compound & space group & theory & remark & result \\
\hline
Y4HfIn5 & P4/mmm & r²SCAN & elastically unstable & C11 61.9 GPa; C12 78.6 GPa; C13 58.6 GPa; C33 81.5 GPa; C44 47.7 GPa; C66 49.7 GPa \\
Na₂NpSe₃ & C2/m, No. 12 & r2SCAN+rVV10 & - & magnitude of the Np spin magnetic moment with spin-orbit coupling 2.87 μ_B \\
SrPd₄F₁₂ & Im3̄, No. 204 & HSE06 & - & theoretical VBM–CBM gap 0.3 eV \\
Na2Bi2HfTi2O10 & P21/c & r2SCAN+rVV10 & - & magnetic moment 0.0 μB/atom \\